Calculated properties

According to DFT (r2SCAN), Co6NiPt5 (Immm, orthorhombic) has a volume of 12.9 Å³ per atom. According to DFT (r2SCAN), Nb3In (Cmcm, orthorhombic) has a unscreened plasma energy of free electrons of 3.03 eV, a least unscreened plasma energy over polarisations of 2.77 eV, a lowest plasmon of 19.36 eV, a plasmonic quality −ε1/ε2 at 633 nm of 0.01, a sunlight absorbed by an opaque piece of 40 % and a daylight through a 10 nm film of 19 %. According to DFT (r2SCAN), BaCu2Sn2 (C2/m) has an absorption of a small sphere in water (400 to 700 nm) of 16 μm²/μm³ and an absorption of a small sphere in water (700 to 1350 nm) of 7.1 μm²/μm³. At the hybrid DFT (HSE06) level, S on the O site in CaNb2O4 (Pbcm, orthorhombic) (4d site at (0.49, 0.64, 0.25)) shows an emission width at 300 K (hole capture at charge -1) of 0.30 eV. At the r2SCAN+rVV10 level, C17H11LaO11 (P-1, triclinic) shows an elastic constant (C44) of 14.4 GPa, an elastic constant (C55) of 26.1 GPa, an elastic constant (C66) of 17.1 GPa, an elastic constant (C14) of -1.5 GPa, an elastic constant (C15) of -5.8 GPa and an elastic constant (C16) of 9.0 GPa. According to DFT (r2SCAN), KNd2NbO6 (C2/m, monoclinic) has an elastic constant (C44) of 48.8 GPa, an elastic constant (C55) of 44.4 GPa, an elastic constant (C66) of 38.6 GPa, an elastic constant (C15) of 7.1 GPa, an elastic constant (C25) of -3.4 GPa and an elastic constant (C35) of 3.3 GPa. At the DFT (r2SCAN) level, CaIrO3 (P6322, hexagonal) shows a resistivity times mean free path along worst axis of 160 ×10⁻¹⁶ Ω m² and a spin polarisation of current of -22 %. According to hybrid DFT (HSE06), Mg2AlNbO6 (Fm-3m, cubic) has a lowest optical phonon at the zone centre (negative if imaginary) of -320.9 cm⁻¹. According to DFT (r2SCAN), TaAu3Zn2 (P4/mmm, tetragonal) has a colour CIELAB (L*) of 77, a colour CIELAB (a*) of 6, a colour CIELAB (b*) of 5 and a colour CIELAB (C*) of 8. At the r2SCAN+rVV10 level, BaAgSn2S4 (Cmcm, orthorhombic) shows a states at Fermi level with spin-orbit coupling of 0.36 per eV per atom. According to DFT (r2SCAN), MgCoSn4 (I4/mcm, tetragonal) has a log moment slope with log volume of 1.36 and a hydrostatic bulk modulus of 63.9 GPa. According to TPSSh, Ba3In2O5Se (P4/mmm) has a theoretical widest gap near the Fermi level of 1.299 eV and a theoretical gap between filled and empty levels of 1.299 eV. At the r2SCAN with HSE06 band edges level, N on the O site in wolframite-type ScNbO4 (P2/c, monoclinic) (at (x, y, z) = (0.28, 0.39, 0.06), Wyckoff 4g) (remark: further charges may be stable) shows a transition level above valence band (+3/0) of 1.83 eV, a transition level below conduction band (+3/0) of 3.29 eV, a transition level above valence band (0/-1) of 2.06 eV and a transition level below conduction band (0/-1) of 3.06 eV. According to DFT (r2SCAN), Pb4CdF10 (R-3m, rhombohedral) has an electrons per atom (filled shells, Pb 6s) of 1.9, a band centre from the valence band top (filled shells, Pb 6s) of -4.28 eV, an electrons per atom (filled shells, Pb 6p) of 0.7, a band centre from the valence band top (filled shells, Pb 6p) of -3.32 eV, an electrons per atom (filled shells, Cd 4d) of 10 and a band centre from the valence band top (filled shells, Cd 4d) of -5.84 eV. According to DFT (r2SCAN), Co0.55Nb0.2Hf0.1Si0.15 glass (remark: a learned potential made the glass; this method failed its lab check) has a vibrational thermal conductivity at 300 K of 0.61 W/(m K). At the DFT (r2SCAN) level, MnCoNiSi (F-43m, cubic) shows a reflectance (450 nm) of 38 %, a reflectance (550 nm) of 47 %, a reflectance (633 nm) of 41 % and a reflectance (650 nm) of 39 %. According to DFT (r2SCAN), Fe5Co6Si (Immm) has a bulk modulus of 204 GPa. According to r2SCAN+U+rVV10, Rb3Mn2Br4Cl3 (Immm, orthorhombic) has a distance to the next valence band of its spin of 0.00 eV. According to hybrid DFT (HSE06), Tl2WO6 (Pbcn, orthorhombic) has a theoretical band gap of 2.82 eV. According to DFT (r2SCAN), Na3Y2ScS6 (C2/m, monoclinic) has an electrons per atom (filled shells, Y 4d) of 1.8, an electrons per atom (filled shells, Sc 3d) of 1.5, an electrons per atom (filled shells, S 3p) of 4.9 and a band centre from the valence band top (filled shells, S 3p) of -1.64 eV. At the DFT (r2SCAN) level, a (001) slab of ScMgNi (Cmcm, orthorhombic) (a half layer of ScMgNi termination above ScMgNi) shows an outer atoms move out from slab middle (Mg) of -0.15 Å, an outer atoms move out from slab middle (Ni) of 0.03 Å and an outer atoms move out from slab middle (Sc) of -0.01 Å. According to HISS+SOC, Cs2CaSe2 (Ibam) has a theoretical band gap of 3.35 eV. According to DFT (r2SCAN), a (31-1) slab of MgGa4O7 (C2/c, monoclinic) (2 O termination above Ga2O) has a filled surface states above valence top of 0.52 eV and a tensile surface stress averaged over directions of 0.6 N/m. At the DFT (r2SCAN) level, a (101) slab of CaNi5Ge3 (P4/mbm, tetragonal) (2 Ni termination above 2 Ni and NiGe2 and, on the other side, 2 Ni termination above NiGe2) shows a mean surface energy of 1.51 J/m² and a mean tensile surface stress averaged over directions of 0.9 N/m.